## Pb2I3Cl in P-3m1
r²SCAN+rVV10 results
E_form: -0.9 eV/atom

## Se1 Ta2 in #129, biaxial ε_∥ = +1%, (001) plane
DFT (r2SCAN) results
density of states within about 0.2 eV of the Fermi energy: 0.567 states/eV per atom

## zinc-blende ZnS in F-43m, S vacancy
r²SCAN with HSE06 band edges results
(2+/0) CTL above the VBM: 1.65 eV
(2+/0) CTL below the CBM: 1.72 eV
(0/-) CTL above the VBM: 2.92 eV
(0/-) CTL below the CBM: 0.45 eV
(-/2-) CTL above the VBM: 3.04 eV
(-/2-) CTL below the CBM: 0.33 eV

## TiFe4Si3 in P4/mmm, at 300 K
DFT (r2SCAN) results
force from third-order IFCs as % of that from second-order IFCs at classical thermal displacements: 10
percent 4-phonon contribution to τ⁻¹ of heat-carrying phonons: 7
percentage contribution of tunneling to thermal conductivity: 1

## Ag1 F4 Sc1 in #14, electron transport
r²SCAN + spin-orbit coupling results
300 K Seebeck coefficient when doped to 1e+18 carriers per cubic centimeter: -437 uV/K
300 K Seebeck coefficient when doped to 1e+19 carriers per cubic centimeter: -244 uV/K
300 K Seebeck coefficient when doped to 1e+20 carriers per cubic centimeter: -86 uV/K

## F2 Se2 Sr2 Zn1 in #115
WC results
E_form: -2.5 eV/atom

## Pa2MoO6 in I4/mmm
hybrid DFT (HSE06) results
calculated lowest direct bandgap: 0.74 eV
calculated band-gap energy (incl. SOC): 0.60 eV
calculated min. direct gap (incl. SOC): 0.76 eV

## RuCuZn6 in Cmmm
DFT (r2SCAN) results
single-crystal elastic constant C44: 32.3 GPa
single-crystal elastic constant C55: 96.2 GPa
single-crystal elastic constant C66: 89.8 GPa

## Hg1 Pb2 S4 Zn1 in #111
hybrid DFT (HSE06) results
frequency of the lowest Γ-point optical mode (negative values denote imaginary frequencies): 34.83 1/cm

## In2 P1 Sb1 in #12
DFT-PBEsol results
polycrystalline transverse sound velocity: 1.816 km/s
Debye temperature derived from elastic moduli: 211.3 K

## C2 Cr3 in #63, (001) face, terminated by half a plane of CrC, with Cr beneath
DFT (r2SCAN) results
surface formation energy: 2.0 J m-2

## Cs1 Ga1 Pb1 Se3 in #63
r²SCAN+rVV10 results
average atomic basin volume of cesium from Bader analysis: 39.2 Å^3
average atomic basin volume of lead from Bader analysis: 25.1 Å^3
average atomic basin volume of gallium from Bader analysis: 15.0 Å^3
average atomic basin volume of selenium from Bader analysis: 38.3 Å^3